DFT results

## GaPSeS3 (P1), S vacancy, site 1a at 0.36 0.86 0.26
r²SCAN with HSE06 band edges results
remark: further charges may be stable
unpaired electron count at charge +2: 0.00
unpaired electron count at charge 0: 0.00
unpaired electron count at charge -1: 1
unpaired electron count at charge -2: 0.00

## Sc2SbS(101) surface (Pnma, #62)
r²SCAN results
surface energy γ: 0.95 J/m²

## CoSi3P3 (P2_1, #4), T = 600 K
r²SCAN results
κ_lat (a axis): 15 W m⁻¹ K⁻¹
lattice thermal conductivity along the b axis: 15 W m⁻¹ K⁻¹
lattice thermal conductivity κl in the c direction: 13 W m⁻¹ K⁻¹

## Cu2Au6Zn (C2/m)
r²SCAN results
average interband ε₂ between 800 and 2500 nm: 33

## Rb2Ti3O7 (P2_1/m, #11)
r²SCAN results
effective mass of electrons: 4.70 m0

## TiMnRhSi (F-43m, #216)
r²SCAN results
remark: signs depend on the cell's orientation
piezoelectric strain coefficient d14: -4.8 pC/N

## Na2RbPS4 (I-42m)
PBEsol results
average volume per atom: 25.4 Å³/atom

## Cs2U3(HPO3)4(PO4)2 (C2/m, #12)
r²SCAN+U results
energy above the convex hull: 0.0 meV per atom
crystallographic density Dx: 4.48 g/cm³